First-principles data

DFT (PBE) gives WNbGe2Si2 (P4mm) a unit-cell volume of 90.40 Å³ and a number of atoms in the cell of 6.

DFT (PBEsol) predicts that Ga$_{2}$InO$_{6}$Sc (P$\bar{3}$m1) has a unit-cell volume of 112.8 Å³ and a number of atoms in the cell of 10.

MACE-MPA-0 (machine-learned potential) predicts that CNNbTa (Imm2) has a unit-cell volume of 90.52 Å³ and a number of atoms in the cell of 8.

r2SCAN meta-GGA predicts that Ba$_{3}$InN$_{4}$Sc (Pnna) has a unit-cell volume (36 atoms) of 731.9 Å³ and a volume per atom of 20.33 Å³.